Calculated properties

According to r²SCAN, tungsten on an aluminum arsenide (110) substrate has an interface energy of 2.01 J/m². According to r²SCAN, hafnium disilicide on an InAlP₂(001) substrate has an interface energy of -0.369 J/m². According to r²SCAN, YSn₃ on a SiGe(001) substrate has an interface energy of 0.16 J/m². At the r²SCAN level, YPt₂ on a F-terminated diamond(111) substrate shows an interface energy of -4.39 J/m². According to r²SCAN, WSi2 on ZnO(000-1) has an interface energy of -0.58 J/m². According to r²SCAN, Ti5Ge3 on AlP(001) has an interface energy of 0.72 J/m². At the r²SCAN level, yttrium arsenide on a 4H-SiC(0001) substrate shows an interface energy of 2.05 J/m². At the r²SCAN level, Pt3Zn on 6H-SiC(0001) shows an interface energy of 0.06 J/m². At the r²SCAN level, PtIn2 on diamond(111) shows an interface energy of 4.39 J/m². According to r²SCAN, TiNi on GaN(000-1) has an interface energy of -0.40 J/m². At the r²SCAN level, Tb on InAs(110) shows an interface energy of -3.41 J/m². At the r²SCAN level, ScRu on AlGaN2(10-10) shows an interface energy of -0.27 J/m². According to r²SCAN, ZrSi2 on InGaAs2(001) has an interface energy of -0.02 J/m². At the r²SCAN level, Ti2AlC on GaN(10-10) shows an interface energy of -0.15 J/m². According to r²SCAN, nickel monoboride on an indium phosphide (001) substrate has an interface energy of 0.77 J/m². At the r²SCAN level, yttrium monosulfide on a zinc oxide (0001) substrate shows an interface energy of -3.81 J/m². According to r²SCAN, niobium-germanium on a 3C-SiC(110) substrate has an interface energy of 1.62 J/m². According to r²SCAN, Nb6C5 on GaN(000-1) has an interface energy of 0.01 J/m². At the r²SCAN level, scandium dodecaboride on a H-terminated diamond(001) substrate shows an interface energy of 2.51 J/m². At the r²SCAN level, scandium monosilicide on a beryllium telluride (001) substrate shows an interface energy of 0.25 J/m². According to r²SCAN, pentaniobium trisilicide on an InAlAs₂(001) substrate has an interface energy of 0.93 J/m².